Simulation summary

- tetragonal Sr2AuO4 (space group I4/mmm, No. 139): PBEsol+D3(BJ) (remark: without LO-TO splitting) top optical phonon 690 cm-1
- tetragonal Pt5Au (space group P4/mmm, No. 123), (001) in-plane biaxial strain of +1.2%: BEEF-vdW (remark: without LO-TO splitting) top optical phonon 169 cm-1
- triclinic NSe2O (space group P-1, No. 2), P = 2 GPa: rVV10 (remark: without LO-TO splitting) top optical phonon 763 cm-1
- NaLaHfO4 (space group P4/nmm): r2SCAN (remark: without LO-TO splitting) top optical phonon 784 cm-1
- TiSnO4 (space group I-4m2), +1.5% biaxial strain in the (001) plane: PBEsol (remark: without LO-TO splitting) top optical phonon 726 cm-1
- trigonal MgTa2O6 (space group P321, No. 150): r2SCAN (remark: without LO-TO splitting) top optical phonon 892 cm-1
- orthorhombic LuGaTe3 (space group Cmc21, No. 36): PET-OMat-S+D3(BJ) (machine-learned potential) (remark: without LO-TO splitting) top optical phonon 216 cm-1
- tetragonal Si5C3Ge2 (space group I-4m2, No. 119), (001) in-plane biaxial strain of +0.8%: PBEsol (remark: without LO-TO splitting) top optical phonon 714 cm-1
- orthorhombic Ta5Ru (space group Cmmm, No. 65), +4.5% [100] uniaxial strain: r2SCAN (remark: without LO-TO splitting) top optical phonon 198 cm-1
- monoclinic Ag2NiSnF8 (space group P2/m, No. 10): r2SCAN+U (remark: without LO-TO splitting) top optical phonon 549 cm-1
- AgBiSnS4 (space group Imma): r2SCAN+rVV10 (remark: without LO-TO splitting) top optical phonon 318 cm-1
- trigonal CuAsS (space group P-3m1, No. 164): PBEsol (remark: without LO-TO splitting) top optical phonon 352 cm-1